Ba2Zn2ClF7 [P21/m, no. 11] by r²SCAN -> unit cell volume 379.4 Å³, number of formula units Z 2
Hf2BiSb3 [Fmm2, no. 42] by GGA-PBEsol -> unit cell volume (Z = 4) 568.0 Å³
YGa [Cmcm, no. 63] by LDA -> unit cell volume 178.8 Å³, number of formula units Z 4
LiAl(CN2)2 [Pnnm, no. 58] by GGA-PBEsol -> unit cell volume 157.1 Å³, number of atoms in the cell 16
cubic SrHfO3 [Pm-3m] by GGA-PBEsol -> unit cell volume 68.71 Å³, number of atoms in the cell 5
YbCl2 [Pbca] by r2SCANh -> unit cell volume 603.4 Å³, number of atoms in the cell 24, volume per atom 25.14 Å³
Pt2NiGe2 [Amm2] by MACE-MPA-0 (machine-learned potential) -> unit cell volume 308.7 Å³, number of formula units Z 4
BaCaTi2O6 [P4/mmm] by PET-OMAD-S (machine-learned potential) -> unit cell volume 119.3 Å³, number of formula units Z 1
Pd [Fm-3m, no. 225] by optB88-vdW -> unit cell volume 61.04 Å³, number of atoms in the cell 4
Mg2VB6 [R-3m, no. 166] by r²SCAN -> unit cell volume (hexagonal axes) 243.0 Å³, number of formula units Z 3
C18H20Cd2N10O12 [P-1] by r2SCAN+rVV10 -> unit cell volume 582.2 Å³, number of formula units Z 1
InSe [R3m, no. 160] by HSE06+D3 -> unit cell volume (hexagonal axes) 337.4 Å³, number of formula units Z 6
SmCuPb [Cmc21, no. 36] by GGA-PBEsol -> unit cell volume 279.9 Å³, number of atoms in the cell 12, volume per atom 23.32 Å³
ScIr2Cd [Fm-3m, no. 225] by mBEEF -> unit cell volume (Z = 4) 261.0 Å³
GaAlSbAs [Pmm2, no. 25] by MACE-MPA-0 (machine-learned potential) -> unit cell volume (4 atoms) 106.2 Å³, volume per atom 26.54 Å³
GeScSbSe [P3m1, no. 156] by SevenNet-l3i5+D3(BJ) (machine-learned potential) -> unit cell volume (Z = 1) 112.9 Å³
L10 FePt [P4/mmm, no. 123] by PET-OMat (a learned potential that was trained on PBE), at its own relaxed structure and not DFT's -> unit cell volume (Z = 1) 27.98 Å³
SrCdO2 [P4/mmm, no. 123] by MS-PBEl -> unit cell volume 65.69 Å³, number of atoms in the cell 4
CeTiGe [I4/mmm, no. 139] by PET-OMat-S (machine-learned potential) -> unit cell volume (Z = 4) 261.5 Å³
TaMo3S8 [Imm2, no. 44] by rev-vdW-DF2 -> unit cell volume (Z = 2) 435.3 Å³
YCdIn2 [P4/mmm, no. 123] by r²SCAN -> unit cell volume (4 atoms) 95.80 Å³
VMoGe4 [P21/m] by GGA-PBEsol -> unit cell volume (12 atoms) 182.7 Å³, volume per atom 15.22 Å³
V2CrRh9 [P4/mmm, no. 123] by HSE (remark: doubtful) -> unit cell volume (12 atoms) 161.1 Å³
Cu2SiTe3 [Imm2, no. 44] by r²SCAN -> unit cell volume 312.4 Å³, number of atoms in the cell 12